First-principles data

compound, symmetry, functional, result
NaCm(SO4)2, P-1, r²SCAN, EFG V_zz (Na) 0.83 ×10²¹ V/m²; quadrupole asymmetry parameter for sodium 0.48; unsigned quadrupole coupling constant (QCC) of Na 2.08 MHz; highest NQR transition frequency for Na 1.08 MHz
strontium silver zinc silicide (SrAgZnSi2), I-4m2, r²SCAN, EFG V_zz (Sr) 1.84 ×10²¹ V/m²; quadrupole asymmetry parameter for strontium 0.00; unsigned quadrupole coupling constant (QCC) of Sr 13.6 MHz; highest NQR transition frequency for Sr 2.27 MHz; EFG V_zz (Ag) -4.55 ×10²¹ V/m²; quadrupole asymmetry parameter for silver 0.00
YCmV2O8, I-4m2, r²SCAN, EFG V_zz (Y) 2.48 ×10²¹ V/m²; quadrupole asymmetry parameter for yttrium 0.00
Cr-Fe-Ni compound CrFeNi2, P4/mmm, r²SCAN, EFG V_zz (Cr) -1.85 ×10²¹ V/m²; quadrupole asymmetry parameter for chromium 0.00; unsigned quadrupole coupling constant (QCC) of Cr 6.71 MHz; highest NQR transition frequency for Cr 3.35 MHz; EFG V_zz (Fe) 3.51 ×10²¹ V/m²; quadrupole asymmetry parameter for iron 0.00
CaCuScTeSe2, Cmcm, r²SCAN, EFG V_zz (Ca) -1.34 ×10²¹ V/m²; quadrupole asymmetry parameter for calcium 0.40; unsigned quadrupole coupling constant (QCC) of Ca 1.33 MHz; highest NQR transition frequency for Ca 0.279 MHz; EFG V_zz (Cu) 1.93 ×10²¹ V/m²; quadrupole asymmetry parameter for copper 0.21
RhSbS3, Pnma, r²SCAN, EFG V_zz (Rh) 2.28 ×10²¹ V/m²; quadrupole asymmetry parameter for rhodium 0.84; EFG V_zz (Sb) -24.7 ×10²¹ V/m²; quadrupole asymmetry parameter for antimony 0.14; unsigned quadrupole coupling constant (QCC) of Sb 325 MHz; highest NQR transition frequency for Sb 97.1 MHz
cesium iron scandium fluoride (CsFeScF6), C2, r2SCAN+U, EFG V_zz (Sc) 0.80 ×10²¹ V/m²; quadrupole asymmetry parameter for scandium 0.17; unsigned quadrupole coupling constant (QCC) of Sc 4.25 MHz; highest NQR transition frequency for Sc 0.907 MHz
La-Pt-Zn-Sn compound La2Pt4Zn3Sn, P-4m2, r²SCAN, EFG V_zz (La) 4.01 ×10²¹ V/m²; quadrupole asymmetry parameter for lanthanum 0.39; unsigned quadrupole coupling constant (QCC) of La 20.0 MHz; highest NQR transition frequency for La 4.22 MHz; EFG V_zz (Sn) -4.77 ×10²¹ V/m²; quadrupole asymmetry parameter for tin 0.00
Sc-Rh-Zn-Ga compound Sc4RhZn2Ga, R-3m, r²SCAN, EFG V_zz (Ga) -1.67 ×10²¹ V/m²; quadrupole asymmetry parameter for gallium 0.00; unsigned quadrupole coupling constant (QCC) of Ga 6.92 MHz; highest NQR transition frequency for Ga 3.46 MHz
Y3NbN4, Cmmm, r²SCAN, EFG V_zz (Nb) -3.69 ×10²¹ V/m²; quadrupole asymmetry parameter for niobium 0.83; unsigned quadrupole coupling constant (QCC) of Nb 28.6 MHz; highest NQR transition frequency for Nb 4.48 MHz
zirconium nitride (Zr4N5), I4/m, r²SCAN, EFG V_zz (Zr) -6.26 ×10²¹ V/m²; quadrupole asymmetry parameter for zirconium 0.97; unsigned quadrupole coupling constant (QCC) of Zr 26.6 MHz; highest NQR transition frequency for Zr 7.09 MHz
ordered NiGa0.25Al0.75, R3, r²SCAN, EFG V_zz (Ga) -5.57 ×10²¹ V/m²; quadrupole asymmetry parameter for gallium 0.00; unsigned quadrupole coupling constant (QCC) of Ga 23.0 MHz; highest NQR transition frequency for Ga 11.5 MHz; EFG V_zz (Al) -2.05 ×10²¹ V/m²; quadrupole asymmetry parameter for aluminum 0.12
Mg-Cr-Ga compound Mg2CrGa3, Cmcm, r²SCAN, EFG V_zz (Mg) -0.53 ×10²¹ V/m²; quadrupole asymmetry parameter for magnesium 0.78; unsigned quadrupole coupling constant (QCC) of Mg 2.56 MHz; highest NQR transition frequency for Mg 0.700 MHz; EFG V_zz (Cr) -1.00 ×10²¹ V/m²; quadrupole asymmetry parameter for chromium 0.21
CaYPt, Pnma, r²SCAN, EFG V_zz (Ca) -0.56 ×10²¹ V/m²; quadrupole asymmetry parameter for calcium 0.02; unsigned quadrupole coupling constant (QCC) of Ca 0.553 MHz; highest NQR transition frequency for Ca 0.118 MHz; EFG V_zz (Y) 2.12 ×10²¹ V/m²; quadrupole asymmetry parameter for yttrium 0.83
lithium yttrium chloride (LiYCl4), I41/a, r²SCAN, EFG V_zz (Li) 0.095 ×10²¹ V/m²; quadrupole asymmetry parameter for lithium 0.00; unsigned quadrupole coupling constant (QCC) of Li 0.092 MHz; highest NQR transition frequency for Li 0.046 MHz; EFG V_zz (Y) 0.27 ×10²¹ V/m²; quadrupole asymmetry parameter for yttrium 0.00
lanthanum manganese germanide (LaMnGe3), P63/mmc, r²SCAN, EFG V_zz (La) 1.70 ×10²¹ V/m²; quadrupole asymmetry parameter for lanthanum 0.00; unsigned quadrupole coupling constant (QCC) of La 8.48 MHz; highest NQR transition frequency for La 1.82 MHz; EFG V_zz (Mn) -1.46 ×10²¹ V/m²; quadrupole asymmetry parameter for manganese 0.00
Tl2CaCdF6, P4/mmm, r²SCAN, EFG V_zz (Tl) -0.108 ×10²¹ V/m²; quadrupole asymmetry parameter for thallium 0.00; EFG V_zz (Ca) 0.76 ×10²¹ V/m²; quadrupole asymmetry parameter for calcium 0.00; unsigned quadrupole coupling constant (QCC) of Ca 0.746 MHz; highest NQR transition frequency for Ca 0.160 MHz
barium lanthanum copper oxide (BaLa4Cu5O12), P4/m, r2SCAN+U, EFG V_zz (Ba) -2.23 ×10²¹ V/m²; quadrupole asymmetry parameter for barium 0.00; unsigned quadrupole coupling constant (QCC) of Ba 12.7 MHz; highest NQR transition frequency for Ba 6.37 MHz; EFG V_zz (La) 14.3 ×10²¹ V/m²; quadrupole asymmetry parameter for lanthanum 0.67
rubidium barium copper chloride (RbBaCuCl4), P21/m, r2SCAN+rVV10, EFG V_zz (Rb) -1.23 ×10²¹ V/m²; quadrupole asymmetry parameter for rubidium 0.86; unsigned quadrupole coupling constant (QCC) of Rb 3.98 MHz; highest NQR transition frequency for Rb 2.23 MHz; EFG V_zz (Ba) -6.94 ×10²¹ V/m²; quadrupole asymmetry parameter for barium 0.99
barium strontium gold oxide (BaSr4Au2O8), I4/mmm, r²SCAN, EFG V_zz (Ba) -4.44 ×10²¹ V/m²; quadrupole asymmetry parameter for barium 0.00; unsigned quadrupole coupling constant (QCC) of Ba 25.4 MHz; highest NQR transition frequency for Ba 12.7 MHz; EFG V_zz (Sr) 6.75 ×10²¹ V/m²; quadrupole asymmetry parameter for strontium 0.03
Zr6CON, P42nm, r²SCAN, EFG V_zz (N) -0.23 ×10²¹ V/m²; quadrupole asymmetry parameter for nitrogen 0.17; unsigned quadrupole coupling constant (QCC) of N 0.113 MHz; highest NQR transition frequency for N 0.089 MHz
magnesium hafnium tantalum nitride (Mg3Hf2TaN6), C2/m, r²SCAN, EFG V_zz (Hf) 2.51 ×10²¹ V/m²; quadrupole asymmetry parameter for hafnium 0.25; unsigned quadrupole coupling constant (QCC) of Hf 204 MHz; highest NQR transition frequency for Hf 43.5 MHz; EFG V_zz (Ta) 5.93 ×10²¹ V/m²; quadrupole asymmetry parameter for tantalum 0.74
Ta-Nb-Pd compound Ta4Nb4Pd, I4/mmm, r²SCAN, EFG V_zz (Ta) -1.73 ×10²¹ V/m²; quadrupole asymmetry parameter for tantalum 0.63; unsigned quadrupole coupling constant (QCC) of Ta 133 MHz; highest NQR transition frequency for Ta 27.3 MHz; EFG V_zz (Nb) 5.37 ×10²¹ V/m²; quadrupole asymmetry parameter for niobium 0.06
Ca-Co-Zn compound CaCoZn3, Cmcm, r²SCAN, EFG V_zz (Ca) -2.53 ×10²¹ V/m²; quadrupole asymmetry parameter for calcium 0.11; unsigned quadrupole coupling constant (QCC) of Ca 2.49 MHz; highest NQR transition frequency for Ca 0.533 MHz; EFG V_zz (Co) 1.12 ×10²¹ V/m²; quadrupole asymmetry parameter for cobalt 0.92
bismuth fluoride (BiF5), C2/c, r2SCAN+rVV10, EFG V_zz (Bi) 65.8 ×10²¹ V/m²; quadrupole asymmetry parameter for bismuth 0.02; unsigned quadrupole coupling constant (QCC) of Bi 672 MHz; highest NQR transition frequency for Bi 112 MHz
Ca-Ni-Pt compound Ca3NiPt8, R-3m, r²SCAN, EFG V_zz (Ni) 0.34 ×10²¹ V/m²; quadrupole asymmetry parameter for nickel 0.00; unsigned quadrupole coupling constant (QCC) of Ni 1.34 MHz; highest NQR transition frequency for Ni 0.668 MHz
calcium uranium oxide (Ca3UO6), P21/c, r²SCAN, EFG V_zz (U) 20.3 ×10²¹ V/m²; quadrupole asymmetry parameter for uranium 0.53
Sr-Ag-Au compound Sr2AgAu, Amm2, r²SCAN, EFG V_zz (Ag) 5.72 ×10²¹ V/m²; quadrupole asymmetry parameter for silver 0.81
potassium cerium silver selenide (KCeAgSe3), P21/m, r2SCAN+rVV10, EFG V_zz (K) 0.29 ×10²¹ V/m²; quadrupole asymmetry parameter for potassium 0.86; unsigned quadrupole coupling constant (QCC) of K 0.426 MHz; highest NQR transition frequency for K 0.238 MHz; EFG V_zz (Ag) -1.55 ×10²¹ V/m²; quadrupole asymmetry parameter for silver 0.85
magnesium zirconium molybdenum oxide (MgZrMoO6), P42nm, r²SCAN, EFG V_zz (Mg) 0.31 ×10²¹ V/m²; quadrupole asymmetry parameter for magnesium 0.10; unsigned quadrupole coupling constant (QCC) of Mg 1.49 MHz; highest NQR transition frequency for Mg 0.446 MHz; EFG V_zz (Zr) 5.01 ×10²¹ V/m²; quadrupole asymmetry parameter for zirconium 0.36
Ba3AsOCl, P21/m, r2SCAN+rVV10, EFG V_zz (As) 3.43 ×10²¹ V/m²; quadrupole asymmetry parameter for arsenic 0.11; unsigned quadrupole coupling constant (QCC) of As 25.8 MHz; highest NQR transition frequency for As 12.9 MHz; EFG V_zz (O) 1.72 ×10²¹ V/m²; quadrupole asymmetry parameter for oxygen 0.88
sodium lithium iridium fluoride (NaLiIrF6), P-31c, r²SCAN, EFG V_zz (Na) -0.33 ×10²¹ V/m²; quadrupole asymmetry parameter for sodium 0.00; unsigned quadrupole coupling constant (QCC) of Na 0.828 MHz; highest NQR transition frequency for Na 0.414 MHz; EFG V_zz (Li) -0.011 ×10²¹ V/m²; quadrupole asymmetry parameter for lithium 0.00